Compound	Space group	Functional	Result
BaCoO2	P3121	r2SCAN+U	in-plane (ab) hole effective mass 6.5 m₀; c-axis hole effective mass 5.8 m₀
Te3Tl2	Cc, #9	r2SCAN+rVV10	hole mass 16° off the ab-plane normal 0.28 m₀; hole eff. mass (b direction) 0.36 m₀; hole effective mass at 16 degrees from the crystallographic a direction 1.0 m₀
F4V	P21/c, #14	r2SCAN+U+rVV10	c-axis hole effective mass 3.9 m₀; hole eff. mass (b direction) 45 m₀
AgO2Y	R-3m, #166	r2SCAN	in-plane (ab) hole effective mass 1.3 m₀; c-axis hole effective mass 2.5 m₀
Ca2O7SrTi2	P42/mnm, #136	r2SCAN	in-plane (ab) hole effective mass 5.4 m₀; c-axis hole effective mass 8.7 m₀
(C6H6O2)(C10H2N4)	P-1, #2	r2SCAN+rVV10	hole effective mass at 3 degrees from the crystallographic a direction 1.9 m₀; hole effective mass mh* at 5° from [010] 7.7 m₀
NaGeTaO5	C2/c	r2SCAN	hole mass 14° off the ab-plane normal 3.1 m₀; hole effective mass at 14 degrees from the crystallographic a direction 8.1 m₀; hole eff. mass (b direction) 8.3 m₀
C5H4CoNO3P	P21/c, #14	r2SCAN+rVV10	c-axis hole effective mass 11 m₀
Ce2K3Se6Ti	C2/m, #12	r2SCAN+rVV10	a-axis hole mass mh,a 42 m₀; hole eff. mass (b direction) 46 m₀
IrK2O4	C2/m, #12	r2SCAN	hole eff. mass (b direction) 6.6 m₀; c-axis hole effective mass 8.9 m₀; mh* (⊥ bc plane) 26 m₀
Br4Li2Sr	C2/m, #12	r2SCAN+rVV10	hole eff. mass (3° from bc-plane normal) 1.2 m₀; hole eff. mass (b direction) 2.2 m₀; hole effective mass at 3 degrees from the crystallographic c direction 9.2 m₀
CrKS4Zr	Pm, #6	r2SCAN	a-axis hole mass mh,a 0.41 m₀; hole eff. mass (b direction) 1.2 m₀